Computed values

orthorhombic BaTeS3 in No. 62, Co_Te defect
functional: HSE06
transition level above valence band (+2/+1): 0.88 eV
transition level below conduction band (+2/+1): 1.80 eV
transition level above valence band (+1/-1): 1.12 eV
transition level below conduction band (+1/-1): 1.56 eV
transition level above valence band (-1/-2): 1.44 eV
transition level below conduction band (-1/-2): 1.24 eV

tetragonal AgAu2In2 in No. 127
functional: r2SCAN
states at Fermi level with spin-orbit coupling: 0.31 per eV per atom

hexagonal Y3Mg3IrCuZn in No. 174
functional: r2SCAN
plasma frequency: 3.65 eV
rms Fermi velocity: 3.58 ×10⁵ m/s
resistivity times mean free path: 15.0 ×10⁻¹⁶ Ω m²
lowest plasma frequency: 3.10 eV
highest plasma frequency: 4.55 eV
resistivity times mean free path along best axis: 9.36 ×10⁻¹⁶ Ω m²

trigonal Cs3BaMn2F9 in No. 164
functional: r2SCAN+U
electron mass (in the ab plane): 0.47 m_e
electron mass (along c): 0.48 m_e

In3Ga3PAs5 in Pm, neutral As vacancy (site 2 of 5), 24-atom cell
functional: HSE06
calculated widest gap near the Fermi level: 0.381 eV
calculated gap between filled and empty levels: 0.000 eV

hexagonal Hf2ZnB2 in No. 187
functional: r2SCAN
net moment: 0.00 μB per atom

cubic Ni6Zn2C in No. 225
functional: PBEsol
lowest optical phonon at the zone centre (negative if imaginary): 128.1 cm⁻¹

monoclinic ScTa(AsO4)2(SO4) in No. 9
functional: r2SCAN
volume: 15.6 Å³ per atom

rhombohedral Li6CrF12 in No. 148
functional: r2SCAN
electrons per atom (filled shells, Cr 3d): 3.6
band centre from the valence band top (filled shells, Cr 3d): -5.47 eV
electrons per atom (filled shells, F 2p): 5.6
band centre from the valence band top (filled shells, F 2p): -2.04 eV

YMgAl3 in Cmcm
functional: r2SCAN
interband ε2 (0.5 eV): 70
interband ε2 (0.75 eV): 60
interband ε2 (1 eV): 38
interband ε2 (1.25 eV): 33
interband ε2 (1.5 eV): 33
interband ε2 (2 eV): 28

tetragonal Sc2MoRu5B2 in No. 127
functional: r2SCAN
nearest neighbours (Ru–B): 2.21 Å
nearest neighbours (Mo–Ru): 2.61 Å
nearest neighbours (Sc–B): 2.72 Å

PbVO3Cl in Pnma
functional: optB88-vdW
energy of formation: -2.12 eV per atom

tetragonal CuBe2AlS4 in No. 82, temperature: 300, grain: 20
functional: r2SCAN
lattice thermal conductivity in its best direction at 300 K by the Boltzmann equation in r2SCAN: 15.63 W/(m K)
mean lattice thermal conductivity with one isotope of each element at 300 K by the Boltzmann equation in r2SCAN: 15.75 W/(m K)
share of the heat-carrying phonons' scattering that is by four-phonon collisions at 300 K by the Boltzmann equation in r2SCAN: 7.6 %
free path beyond which half of the heat is carried at 300 K by the Boltzmann equation in r2SCAN: 299.8 nm
lattice thermal conductivity along a at 300 K by the Boltzmann equation in r2SCAN: 15.59 W/(m K)
lattice thermal conductivity along b at 300 K by the Boltzmann equation in r2SCAN: 15.59 W/(m K)

tetragonal Sr2RhH5 in No. 107
functional: r2SCAN
energy above hull: 0.0 meV/atom
cohesive energy: 3.26 eV/atom
density: 4.27 g/cm³
expt.: Sr2RhH5 (fluorite-type metal lattice, Fm-3m): density 4.2 g/cm³

CsRbReS4 in P21/m
functional: r2SCAN+rVV10
mean Bader charge (Cs): 0.83 e
mean Bader charge (Rb): 0.82 e
mean Bader charge (Re): 1.36 e
mean Bader charge (S): -0.75 e

4H-SiC, Cr_Si defect, on the 2b lattice site, (x, y, z) = (1/3, 2/3, 0.25)
functional: HSE06
transition level above valence band (+1/0): 0.08 eV
transition level below conduction band (+1/0): 3.06 eV
transition level above valence band (0/-1): 2.38 eV
transition level below conduction band (0/-1): 0.76 eV
transition level above valence band (-1/-2): 3.07 eV
transition level below conduction band (-1/-2): 0.08 eV
expt.: SiC (4H, P63mc): defect level below the conduction band 0.18 eV (for Cr, donor), defect level below the conduction band 0.74 eV (for Cr, donor), defect level below the conduction band 0.18 eV (for Cr, acceptor, cubic site, DLTS and radiotracer), defect level below the conduction band 0.74 eV (for Cr, acceptor, Cr3 centre, DLTS and radiotracer), defect level below the conduction band 0.18 eV (for Cr, double acceptor, (-/2-) charge transition, quasicubic site, 51Cr implanted, DLTS)

hexagonal Ni3Zn4 in No. 176
functional: r2SCAN, from the Fermi surface
mean plasma frequency: 4.94 eV

film of Pr2O3(0001) [P-3m1] on Pr2O2Se(0001) [P-3m1]
functional: r2SCAN+rVV10
work of separation: 2.44 J/m²
shortest distance across: 2.37 Å
interface dipole: -0.313 eV

rhombohedral Cs2Sn2O3 in No. 166
functional: r2SCAN
lowest optical phonon at the zone centre (negative if imaginary): 32.23 cm⁻¹

tetragonal Cr2FePt9 in No. 123
functional: r2SCAN
sizes of spin moments (with spin-orbit coupling, Cr): 3.13 μB
sizes of spin moments (with spin-orbit coupling, Fe): 3.58 μB
net spin moment (with spin-orbit coupling): 11.19 μB per formula unit

Si(111) with a Ca5Si3 overlayer, with Ga segregated at the interface
functional: r2SCAN with HSE06 band edges
remark: this method failed its lab check
electron barrier: 0.74 eV
hole barrier: 0.38 eV

monoclinic Pb2ZnNpO6 in No. 14
functional: r2SCAN+U
sizes of spin moments (with spin-orbit coupling, Np): 0.96 μB

CuAlTe2(110) [I-42d] deposited on Mg2GeO4(110) [Fd-3m]
functional: r2SCAN+rVV10 with HSE06 band edges
valence offset (film less substrate): 2.80 eV
conduction offset (film less substrate): -0.34 eV

rhombohedral ZnIrF6 in No. 148
functional: r2SCAN
mean on site force constant (Zn): 155 N/m
mean on site force constant (Ir): 790 N/m
mean on site force constant (F): 137 N/m